Calculated properties

Q: What does r2SCAN give for RaYPd4Ge2Si2 (space group P4/mmm)?
A: The magnetic moment is 0.00 μB/formula unit.

Task: estimate the RPBE result for distorted inverse spinel VCuLiO$_4$ (remark: it relaxed far from the starting structure; in its own antiferromagnetic order).
Answer: magnetic moment 0.00 μB/formula unit

Task: estimate the r2SCAN result for L12 Fe3Al (space group Pm-3m).
Answer: magnetic moment 7.21 μB/formula unit

Q: What does r2SCAN give for Cu5Ag4 (space group I4/mmm)?
A: The magnetic moment is 0.00 μB/formula unit.

Q: What does r2SCAN give for Al$_2$CuPN$_4$ (space group Pnma)?
A: The magnetic moment is 0.00 μB/formula unit.

Q: What does PBEsol give for TiVP4O14 (space group P1) (remark: another spin order may be lower)?
A: The magnetic moment is 1.0 μB/formula unit.

Task: estimate the PBEsol result for CrRbTeO$_6$ (space group P312) (remark: other calculations of this phase find no net moment).
Answer: magnetic moment 1.00 μB/formula unit

Task: estimate the HSE06 result for V$_2$Ta$_3$S$_8$ (space group C2/m) (remark: another spin order may be lower).
Answer: magnetic moment 3.01 μB/formula unit

Task: estimate the HLE17 result for SmOF (space group R-3m) (remark: other calculations of this phase find no net moment).
Answer: magnetic moment 5.00 μB/formula unit

Task: estimate the r2SCAN result for La$_4$B$_6$O$_{15}$ (space group C2/c).
Answer: magnetic moment 0.00 μB/formula unit

Task: estimate the r2SCAN result for Au$_3$Os$_5$Ta$_{24}$ (space group Im$\bar{3}$).
Answer: magnetic moment 0.00 μB/formula unit

Q: What does r²SCAN+rVV10 give for CeBaAs$_2$ (space group P6$_3$/mmc)?
A: The magnetic moment is 0.00 μB/formula unit.

Task: estimate the AM05 result for NiAs-type MnAs.
Answer: magnetic moment 2.40 μB/formula unit

Task: estimate the r2SCAN result for NdBiO2Br2 (space group P4mm) (remark: 4f moments left out).
Answer: magnetic moment 0.00 μB/formula unit

Task: estimate the r²SCAN+U result for Cu2Mn3O8 (space group C2/m).
Answer: magnetic moment 0.00 μB/formula unit

Q: What does r2SCAN give for Rb2Br3ClF2 (space group P4mm)?
A: The magnetic moment is 0.00 μB/formula unit.

Task: estimate the r2SCAN result for Sr$_5$V$_3$O$_{14}$ (space group P6$_3$/m).
Answer: magnetic moment 1.00 μB/formula unit

Q: What does HSEsol give for Tl$_2$TeS$_2$ (space group Cmc2$_1$)?
A: The magnetic moment is 0.00 μB/formula unit.

Q: What does r2SCAN give for ScCoRhGa (space group F-43m)?
A: The magnetic moment is 0.00 μB/formula unit.

Task: estimate the r2SCAN result for YAl3C3 (space group P63/mmc).
Answer: magnetic moment 0.00 μB/formula unit

Q: What does r²SCAN+rVV10 give for SiB$_3$N$_3$H$_4$ (space group P2$_1$/c)?
A: The magnetic moment is 0.00 μB/formula unit.

Task: estimate the OFR2 result for CoSr$_2$O$_2$ClI (space group I4mm) (remark: another spin order may be lower).
Answer: magnetic moment 2.56 μB/formula unit

Task: estimate the r2SCAN result for Ni$_{17}$La$_7$ (space group C2).
Answer: magnetic moment 0.00 μB/formula unit

Q: What does PBEsol give for CrTa$_2$C$_3$ (space group C2/m) (remark: another spin order may be lower)?
A: The magnetic moment is 1.83 μB/formula unit.

Task: estimate the r²SCAN+U+rVV10 result for Mn$_6$BiPbCaNaO$_{16}$ (space group Pm) (remark: the magnetic order is undecided).
Answer: magnetic moment 18.00 μB/formula unit

Q: What does r²SCAN+U give for FeSeO$_5$H (space group Cc)?
A: The magnetic moment is 0.00 μB/formula unit.

Task: estimate the LDA result for ZrVSe4 (space group Pc) (remark: another spin order may be lower).
Answer: magnetic moment 1.04 μB/formula unit

Task: estimate the r2SCAN result for RbH (space group P63/mmc).
Answer: magnetic moment 0.00 μB/formula unit

Q: What does r²SCAN+rVV10 give for RuMn$_3$Y$_2$Si$_4$ (space group C222) (remark: another spin order may be lower)?
A: The magnetic moment is 7.87 μB/formula unit.

Task: estimate the HSE06 result for CrTe$_2$F (space group R$\bar{3}$m).
Answer: magnetic moment 2.97 μB/formula unit

Q: What does r2SCAN give for TlInNd$_2$ (space group P4/mmm) (remark: another spin order may be lower)?
A: The magnetic moment is 7.48 μB/formula unit.

Task: estimate the r2SCAN result for KBC$_7$ (space group R$\bar{3}$m).
Answer: magnetic moment 0.00 μB/formula unit